Simulation summary

## PtZn3 (space group I4/mmm)
r2SCAN results
cell volume (8 atoms): 111.4 Å³

## GaAl3P3Bi (space group R3m)
HISS results
cell volume (hexagonal axes, Z = 3): 543.1 Å³

## C12H12Cu3N8 (space group P-1)
r²SCAN+rVV10 results
cell volume (Z = 1): 338.4 Å³

## ZrTi2O6 (space group C2)
PBEsol results
cell volume: 379.5 Å³
number of atoms in the cell: 18

## Ag2MgSr3 (space group P4/mmm)
AM05 results
cell volume: 180.8 Å³
number of atoms in the cell: 6
volume per atom: 30.13 Å³

## RuLiS3 (space group R-3)
r2SCAN results
cell volume (hexagonal axes, Z = 6): 518.6 Å³

## Al2AsSb (space group R3m)
PET-MAD-S 1.6 (machine-learned potential) results
cell volume (hexagonal axes): 314.1 Å³
number of formula units Z: 3

## Mg3CdSe4 (space group I-42m)
HSE06 results
cell volume: 430.6 Å³
number of formula units Z: 2
volume per atom: 26.91 Å³

## CuMgAs (space group F-43m)
r2SCAN results
cell volume: 202.2 Å³
number of formula units Z: 4

## ordered Cd0.5Zn0.5Se0.5Te0.5 (space group Pmm2)
Stillinger-Weber (force field) results
cell volume (4 atoms): 112.0 Å³
volume per atom: 28.01 Å³

## Mn2HfGe2 (space group I4/mmm)
r2SCAN results
cell volume: 154.1 Å³
number of atoms in the cell: 10

## PdAuNiCr (space group Pmmm)
BEEF-vdW results
cell volume: 59.89 Å³
number of formula units Z: 1

## ordered SnHf0.5Ti0.5O3 (space group Fm-3m)
AM05 results
cell volume (40 atoms): 510.2 Å³

## rock-salt CdO
r2SCAN results
cell volume: 105.5 Å³
number of formula units Z: 4

## Al3CaLiN4 (space group I4_1/a)
r2SCAN results
cell volume: 1593 Å³
number of formula units Z: 16

## Ga2InP3 (space group Cmc2_1)
r2SCAN results
cell volume (24 atoms): 527.1 Å³